Simulation summary

We ran r2SCAN and r2SCAN+rVV10 on YAgBi2S5 in #36 and found that its static relative permittivity is 34.3.

When CuSc2B4O10 in #14 is calculated with r2SCAN and HSE06, the static relative permittivity is 11.4.

When low-temperature orthorhombic La2NiO4 is calculated with PBEsol+U, the static relative permittivity is 35.0.

We ran DFT-PBEsol on Ba2Ag2Cu2SeS3 in Cm and found that its static relative permittivity is 21.1.

We ran DFT-r2SCAN on potassium metaborate in #167 and found that its static relative permittivity is 5.4.

When Cd3TeS2 in #43 is calculated with r2SCAN and r2SCAN+rVV10, the static relative permittivity is 9.8.

We ran DFT-r2SCAN on barium uranate in #57 and found that its static relative permittivity is 15.2.

When Gd3FeO6 in #36 is calculated with r2SCAN+rVV10, with HSE06's ε∞, the static relative permittivity is 14.4.